Within r²SCAN+D4, Li3CuTiS4 (space group P6_3mc) is found to have a total spin moment of 0.00 μB per formula unit.

MnFePtGa (space group F-43m) was studied in PBEsol+SOC (remark: another spin order may be lower), where its net moment per formula unit equals 4.11 μB.

Sc6CoBi2 (space group P-62m) was studied in r²SCAN, where its total magnetic moment equals 3.25 μB per formula unit.

Within r²SCAN+rVV10, Cs2ZnFeO4 (space group I-4) is found to have a net moment of 0.00 μB per formula unit.

In3V3As8 (space group Pm) was studied in GGA-PBE (remark: another spin order may be lower), where its total spin moment equals 0.71 μB/formula unit.

YbFe2F6 (space group P4_2/mnm) was studied in r²SCAN+U (remark: the magnetic order is undecided), where its magnetic moment per formula unit equals 0.00 μB.

LiMnPt (space group P4/mmm) was studied in r²SCAN, where its magnetic moment equals 0.00 μB/formula unit.

Within r²SCAN, Ti5B2P (space group I4/mcm) is found to have a total magnetic moment per formula unit of 0.00 μB.

Within r²SCAN, Sc2MoO5 (space group C2/c) is found to have a total magnetic moment of 0.00 μB/formula unit.

Rh5Si3 (space group Pbam) was studied in r²SCAN, where its total magnetic moment equals 0.00 μB per formula unit.

Within r²SCANh, SrCa7Ta12O38 (space group R3) is found to have a net moment per formula unit of 0.00 μB.

CaMn3O6 (space group R3) was studied in LDA+U (remark: other calculations of this phase find no net moment), where its total spin moment equals 1.0 μB/formula unit.

KTi2F7 (space group P2/m) was studied in r²SCAN+U, where its total spin moment per formula unit equals 0.00 μB.

Pb2Mn5O12 (space group P-1) was studied in r²SCAN+U+rVV10, where its total magnetic moment per formula unit equals 15.00 μB.

ThCu2Ge2 (space group I4/mmm) was studied in r²SCAN, where its net magnetic moment equals 0.00 μB/formula unit.

Within r²SCAN, NiRh2F9 (space group P321) is found to have a magnetic moment per formula unit of 3.0 μB.

Within r²SCAN, alpha-NaFeO2-type SrHfN2 is found to have a total magnetic moment of 0.00 μB per formula unit.

Within r²SCAN+rVV10, Rb2CuHgBr6 (space group P-1) is found to have a net magnetic moment of 0.00 μB/formula unit.

Within r²SCAN, Pt2Te2Se (space group R-3m) is found to have a total magnetic moment per formula unit of 0.00 μB.

Within r²SCAN, TiFeRhIn (space group F-43m) is found to have a total magnetic moment of 0.00 μB per formula unit.

FeHf2O5 (space group Cmcm) was studied in PBE+U (remark: other calculations of this phase find no net moment), where its magnetic moment equals 4.0 μB/formula unit.

Within rev-vdW-DF2, brucite (magnesium hydroxide) is found to have a total spin moment of 0.00 μB per formula unit.

K6MgSi8 (space group Pnnm) was studied in r²SCAN, where its magnetic moment per formula unit equals 0.00 μB.

Within r²SCAN+rVV10, La6FeBi2 (space group Fm-3m) is found to have a net magnetic moment of 0.00 μB per formula unit.

Ta4Ir7Si6 (space group Im-3m) was studied in GGA-PBE, where its magnetic moment equals 2.29 μB/formula unit.

NbMo2Ga2B4 (space group Immm) was studied in r²SCAN, where its total magnetic moment per formula unit equals 0.00 μB.

PaCu4Al2 (space group I4/mmm) was studied in r²SCAN, where its net moment per formula unit equals 0.00 μB.

Y3NTe3 (space group P2_1/c) was studied in r²SCAN+rVV10, where its magnetic moment equals 0.00 μB/formula unit.

Within r²SCAN+rVV10, ZnAl6As4Se4 (space group I-4m2) is found to have a magnetic moment per formula unit of 0.00 μB.

Within r²SCAN+rVV10, CsPt3In5Ga (space group P-3m1) is found to have a magnetic moment of 0.00 μB/formula unit.

Within r²SCAN, Ba3Cu2O5 (space group Cmcm) is found to have a magnetic moment of 0.00 μB/formula unit.

Within HSE, PtNi15 (space group P-6m2) (remark: another spin order may be lower) is found to have a net magnetic moment of 12.97 μB per formula unit.